Simulation summary

Within r2SCAN+rVV10, NbTa₄Se₁₀ in #160 is found to have a mean atomic volume of 22.4 Å^3/atom.
the half-Heusler TmNiSb(110)/cubic AlP(110) interface was studied in r2SCAN+rVV10, where its interfacial work of separation equals 1.51 J/m^2, its closest atomic contact across the interface equals 2.33 Å and its interface dipole barrier equals -0.93 eV.